First-principles data

Crystal  Symmetry  System  experiment  Theory  Result
HgZn<sub>3</sub>S<sub>4</sub> (mercury zinc sulfide)  P3m1  (10-10) biaxial strain, ε<sub>∥</sub> = +2%, ε<sub>⊥</sub> = 0  -  DFT (PBEsol)  computed band gap 0.66 eV
antifluorite rubidium oxide  -  -  formation enthalpy = -1.14 eV/atom (antifluorite, 298 K)  r2SCAN+rVV10  heat of formation -1.12 eV per atom
Lu  P63/mmc  +3% biaxial strain in the (0001) plane, other dimensions held  -  DFT (PBEsol)  product of resistivity and electron mean free path in the ab plane 14.37 10⁻¹⁶ Ω m²; ρ × λ parallel to the c axis 6.095 10⁻¹⁶ Ω m²; total energy per atom referenced to zero strain 18.47 meV atom⁻¹; mean in-plane normal stress in the tension-positive convention 3.431 GPa
strontium lanthanum gallate  I4mm  -  SrLaGaO4 (tetragonal, I4/mmm): electronic permittivity = 4.54 (along a, infrared reflectance)  r2SCAN meta-GGA  electronic dielectric constant 4.21; lowest zone-center optical phonon frequency 100 cm-1; highest Γ-point phonon frequency including LO–TO splitting 698 cm-1; lowest polar transverse optical phonon frequency ω<sub>TO</sub> 100 cm-1; birefringence in the static limit 0.87